First-principles data

| compound | symmetry | system | functional | remark | result |
|---|---|---|---|---|---|
| Y5GaN6 | P2/m | - | DFT (PBEsol) | - | ΔEf -1.48 eV per atom |
| V2ZnCuO7 | C2 | at 300 kelvin | DFT (r2SCAN) | - | lattice thermal conductivity 1.7 W/mK; isotope-pure lattice thermal conductivity (LTC) 1.7 W/mK; lattice thermal conductivity at a grain size of 100 nm 1.5 W/mK; lattice thermal diffusivity (D_lat) 0.75 mm²/s; CV/V 2.33 MJ/(m³ K); heat-capacity-weighted anharmonic linewidth-to-frequency ratio in percent 4.2 |
| stannite ZnCu2GeSe4 | I-42m | Ga_Cu defect, substitution level 1/8 | r²SCAN+rVV10 | - | energy of substitution 0.81 eV |
| LiCl·H2O | Cmcm | N_O defect | DD-RSH-CAM | further charges may be stable | (3+/+) transition level above the valence band 1.74 eV; (3+/+) transition level below the conduction band 7.50 eV; (+/0) donor level above the valence band 3.67 eV; (+/0) donor level below the conduction band 5.58 eV; (0/-) acceptor level above the valence band 4.90 eV; (0/-) acceptor level below the conduction band 4.34 eV |
| InCsS2 | I4/mcm | - | r²SCAN+rVV10 | - | average volume per atom 29.6 A^3/atom |
| largely disordered PtTi on an a-Al2O3 substrate, with 7 interfacial O atoms per nm² | - | - | DFT (r2SCAN) | a learned potential made the glass | metal work function after separation from the dielectric 4.542 eV |
| LaAgAs | P-6m2 | - | SevenNet-0 (machine-learned potential) | - | lowest q = 0 optical phonon frequency ν_opt (minus sign if imaginary) -29.10 cm^-1 |
| amorphous Al-N (50 at.% N, balance Al) | - | C_i defect, site-to-site average | hybrid DFT (HSE06) | this method missed its lab check in oxides; a learned potential made the glass | E_vert(-2→-1) referenced to the valence band maximum 1.36 eV; vertical transition level (-2 → -1), depth below the conduction band minimum 2.16 eV; E_vert(-3→-2) referenced to the valence band maximum 1.50 eV; vertical transition level (-3 → -2), depth below the conduction band minimum 2.02 eV |